2H-BaNiO₃, F incorporated on the O sublattice (FO), under the most favorable growth conditions for the defect / r²SCAN with HSE06 band edges (remark: further charges may be stable) / formation energy with Fermi level in mid gap 0.77 eV
CsTlTi₂O₅ [#8], (111) facet / r²SCAN / surface energy 0.44 J/m²